crystal & symmetry & functional & result \\
\hline
potassium copper oxide (KCuO$_{2}$) & Cmcm, orthorhombic & DFT-r2SCAN & cell volume V 276.2 Å³; number of atoms in the cell 16 \\
calcium silver phosphide (CaAg$_{5}$P) & I4/mmm, tetragonal & DFT-r2SCAN & cell volume V (28 atoms) 522.8 Å³ \\
CdTe & R3m & r²SCAN+D4 & cell volume V (hexagonal axes, 18 atoms) 626.8 Å³ \\
ScNbS2 & P21/m & DFT-r2SCAN & cell volume V (Z = 2) 135.0 Å³ \\
cesium indium gallium telluride (CsIn$_{3}$Ga$_{2}$Te$_{8}$) & C2/m, monoclinic & r²SCAN+rVV10 & cell volume V (28 atoms) 944.7 Å³ \\
RuAsSe & P21 & PET-OMAD-S (machine-learned potential) & cell volume V 208.3 Å³; number of formula units Z 4 \\
La$_{3}$LuO$_{4}$Cl$_{4}$ & I4mm, tetragonal & DFT-PBE & cell volume V 460.5 Å³; number of atoms in the cell 24 \\
L12 TiAl$_{3}$ & - & DFT (LDA) & cell volume V (4 atoms) 59.62 Å³; volume per atom 14.91 Å³ \\